DFT results

Compound & Space group & Theory & Result \\
\hline
Sr4Rh2Zn3 & C2/m & r²SCAN & unit cell volume (Z = 2) 483.8 Å³; volume per atom 26.88 Å³ \\
ZrTiZn & I4mm & MS-B86bl & unit cell volume (Z = 2) 110.1 Å³ \\
WRu$_2$Si & P4/mmm & GGA-PBEsol & volume of the conventional unit cell (4 atoms) 53.37 Å³ \\
Ge$_4$SiTe$_5$ & R3m & r2SCAN+rVV10 & volume of the conventional unit cell (hexagonal axes) 810.3 Å³; number of formula units Z 3 \\
TaNbW$_2$ & P2/m & HSE & cell volume 66.65 Å³; number of formula units Z 1 \\
ZrNbInC & P$\bar{3}$m1 & r²SCAN & unit-cell volume 136.5 Å³; number of atoms in the cell 8; volume per atom 17.06 Å³ \\
LiSrAs & Pnma & r²SCAN & unit cell volume 278.5 Å³; number of formula units Z 4; volume per atom 23.21 Å³ \\
half-Heusler NdNiBi & - & GGA-PBEsol & unit cell volume 275.0 Å³; number of formula units Z 4 \\